Simulation summary

1. Nd2Ti2O7 (P21): r2SCAN E_form -3.60 eV atom⁻¹
2. cubic BaPb3F8 (Pm-3m, #221): PET-MAD-S 1.6 (machine-learned potential) Poisson's ratio (Voigt–Reuss–Hill average) 0.342, v_L (polycrystal) 3.879 km s⁻¹, polycrystalline shear wave velocity 1.899 km s⁻¹, Debye temperature from elastic constants 242.4 K
3. monoclinic Sr3Ag3Sn (C2/m, #12): r2SCAN density of states at the Fermi energy 0.44 per eV per atom
4. orthorhombic Mg3Fe2O7 (Cmc21, #36): r²SCAN+U bulk/shear modulus ratio 2.04, longitudinal elastic wave velocity (v_l) 7.93 km s⁻¹, v_t 4.32 km s⁻¹, average sound velocity 4.82 km s⁻¹, Debye temperature 671 K, minimum lattice contribution to the thermal conductivity 2.0 W m-1 K-1
5. monoclinic Ba2Y2O5 (C2/m, #12), magnesium substituting for yttrium: r²SCAN with HSE06 band edges number of singly occupied orbitals in the +1 charge state 0.00, number of singly occupied orbitals in the 0 charge state 1, number of singly occupied orbitals in the -1 charge state 0.00
6. Mg2Sc3TiS8 (R-3m): HSE06 maximum absolute local magnetic moment on Ti (atomic-sphere integration) 0.81 μB
7. Y4Se5S (C2/m): r²SCAN+rVV10 effective mass of electrons 0.41 m0
8. rhombohedral Bi3Se4 (R-3m, #166), phosphorus substituting for selenium (6-fold site), substitution level 1/16: r²SCAN+D3(BJ) substitutional energy 0.46 eV